DFT-r2SCAN predicts that ZrTi2Ga5 (I4/mmm) has a Zr 4d orbital occupancy per atom of 3.3, an E_F-referenced center of mass of the occupied Zr 4d partial DOS of -2.56 eV, a Ti 3d orbital occupancy per atom of 3.0, an E_F-referenced center of mass of the occupied Ti 3d partial DOS of -1.54 eV, a Ga 4s orbital occupancy per atom of 1.1 and an E_F-referenced center of mass of the occupied Ga 4s partial DOS of -6.79 eV.